{"formula": "C10H14N2O4S", "sg": "P-1", "xc": "r2SCAN+rVV10 shifted to the HSE06 gap", "long-wavelength limit of the optical refractive index n∞": 1.70, "ε_inf": 2.88, "index of refraction at 589 nm": 1.74, "zero-frequency electronic birefringence Δn(0)": 0.346, "birefringence value (Δn) at λ = 589 nm": 0.407, "Abbe number Vd": 22}